Computed values

When a LaPd(001) slab in Cmcm, No. 63 (terminated by LaPd over LaPd) is calculated with r2SCAN, the change in distance of the outermost La atoms from the slab midplane on relaxation is -0.06 angstrom and the change in distance of the outermost Pd atoms from the slab midplane on relaxation is -0.21 angstrom.
When a CsBeAsO4(100) slab in Pna2_1, No. 33 (terminated by a half-occupied layer of Cs2O2 over BeAs, 2 O, O, O, 2 O, BeAs and Cs2O2) is calculated with r2SCAN, the change in distance of the outermost O atoms from the slab midplane on relaxation is -0.08 angstrom and the change in distance of the outermost Cs atoms from the slab midplane on relaxation is -0.10 angstrom.
When a dolomite CaMg(CO3)2(10-14) slab (terminated by O over O and CaMgC2O2) is calculated with r2SCAN, the change in distance of the outermost O atoms from the slab midplane on relaxation is -0.13 angstrom.
We ran r²SCAN+U on the (010) face of RbVO(PO4) in P2_12_12_1, No. 19 (terminated by O over P, 2 O and O) and found that its change in distance of the outermost O atoms from the slab midplane on relaxation is 0.07 angstrom.
When a EuAgP(10-12) slab in P6_3/mmc, No. 194 (terminated by AgP over 2 Eu) is calculated with r2SCAN, the change in distance of the outermost Ag atoms from the slab midplane on relaxation is -0.08 angstrom and the change in distance of the outermost P atoms from the slab midplane on relaxation is -0.30 angstrom.
We ran r²SCAN+rVV10 on a BaMg5Bi4(0001) slab in P-3m1, No. 164 (terminated by a half-occupied layer of Mg over Bi) and found that its change in distance of the outermost Mg atoms from the slab midplane on relaxation is -1.16 angstrom.
We ran r2SCAN on a V4O9(100) slab in Pnma, No. 62 (terminated by O over V, O and O) and found that its change in distance of the outermost O atoms from the slab midplane on relaxation is 0.31 angstrom.
When a BiGaTeO6(11-20) slab in P312, No. 149 (terminated by 2 O over O) is calculated with r2SCAN, the change in distance of the outermost O atoms from the slab midplane on relaxation is -0.02 angstrom.